Calculated properties

Formula & Space group & Functional & Result \\
\hline
MgZnGe$_2$O$_6$ & R3 & PBEsol & volume of the conventional unit cell (hexagonal axes) 295.9 Å³; number of formula units Z 3 \\
Ge$_3$Mo$_4$Se$_{11}$ & P3 & r2SCAN+D4 & volume of the conventional unit cell (18 atoms) 436.5 Å³; volume per atom 24.25 Å³ \\
CaAl$_2$Te$_4$ (calcium aluminum telluride) & C2/c & r2SCAN+rVV10 & volume of the conventional unit cell (56 atoms) 1893 Å³ \\
CsTlGeBr$_2$Cl$_2$ & I4mm & r2SCAN+rVV10 & volume of the conventional unit cell (14 atoms) 460.5 Å³ \\